LiNa2PS4 (I-42m)
functional: a learned potential, harmonic, on a structure that the potential relaxed and DFT didn't
ratio of the lowest phonon gap's upper edge to its lower (1 if there is no gap) by a learned potential: 1.09
zero-point energy by a learned potential: 44.6 meV per atom
vibrational entropy at 298 K by a learned potential: 229.6 J/(mol K)

CaNaP (F-43m)
functional: a learned potential, harmonic, on a structure that the potential relaxed and DFT didn't
ratio of the lowest phonon gap's upper edge to its lower (1 if there is no gap) by a learned potential: 1
zero-point energy by a learned potential: 35.4 meV per atom
vibrational entropy at 298 K by a learned potential: 88.2 J/(mol K)

B2MgN2 (R-3m)
functional: a learned potential, harmonic, on a structure that the potential relaxed and DFT didn't
ratio of the lowest phonon gap's upper edge to its lower (1 if there is no gap) by a learned potential: 1.07
zero-point energy by a learned potential: 119.8 meV per atom
vibrational entropy at 298 K by a learned potential: 34.0 J/(mol K)

Co5Li4O10 (C2/m)
functional: PET-OMat, harmonic, on a structure that the potential relaxed and DFT didn't
ratio of the lowest phonon gap's upper edge to its lower (1 if there is no gap) by a learned potential: 1
zero-point energy by a learned potential: 74.3 meV per atom
vibrational entropy at 298 K by a learned potential: 277 J/(mol K)

KNa5Nb2O8 (Pm)
functional: PET-MAD, harmonic (on a structure that the potential relaxed and DFT didn't)
ratio of the lowest phonon gap's upper edge to its lower (1 if there is no gap) by a learned potential: 1.02
zero-point energy by a learned potential: 56.4 meV per atom
vibrational entropy at 298 K by a learned potential: 392 J/(mol K)
harmonic heat capacity at 298 K by a learned potential: 325 J/(mol K)

CaPtH2 (P4/mmm)
functional: PET-OMAD, harmonic (on a structure that the potential relaxed and DFT didn't)
ratio of the lowest phonon gap's upper edge to its lower (1 if there is no gap) by a learned potential: 1.07
zero-point energy by a learned potential: 92.7 meV per atom
vibrational entropy at 298 K by a learned potential: 84.0 J/(mol K)
harmonic heat capacity at 298 K by a learned potential: 62.4 J/(mol K)

ClH4P (F-43m)
functional: a learned potential, harmonic, on a structure that the potential relaxed and DFT didn't
ratio of the lowest phonon gap's upper edge to its lower (1 if there is no gap) by a learned potential: 1.99
zero-point energy by a learned potential: 181.0 meV per atom
vibrational entropy at 298 K by a learned potential: 103.8 J/(mol K)

ClTe2 (C2/m)
functional: a learned potential, harmonic, on a structure that the potential relaxed and DFT didn't
ratio of the lowest phonon gap's upper edge to its lower (1 if there is no gap) by a learned potential: 1
zero-point energy by a learned potential: 19.8 meV per atom
vibrational entropy at 298 K by a learned potential: 136.5 J/(mol K)

Hg4SeS3 (Pm)
functional: PET-MAD, harmonic (on a structure that the potential relaxed and DFT didn't)
ratio of the lowest phonon gap's upper edge to its lower (1 if there is no gap) by a learned potential: 1.37
zero-point energy by a learned potential: 25.3 meV per atom
vibrational entropy at 298 K by a learned potential: 370.4 J/(mol K)
harmonic heat capacity at 298 K by a learned potential: 188.0 J/(mol K)

BIn2LaRu2 (P4/mmm)
functional: a learned potential, harmonic, on a structure that the potential relaxed and DFT didn't
ratio of the lowest phonon gap's upper edge to its lower (1 if there is no gap) by a learned potential: 1.16
zero-point energy by a learned potential: 38.3 meV per atom
vibrational entropy at 298 K by a learned potential: 190.2 J/(mol K)

K2O2 (Immm)
functional: a learned potential, harmonic, on a structure that the potential relaxed and DFT didn't
ratio of the lowest phonon gap's upper edge to its lower (1 if there is no gap) by a learned potential: 2.39
zero-point energy by a learned potential: 43.8 meV per atom
vibrational entropy at 298 K by a learned potential: 113.6 J/(mol K)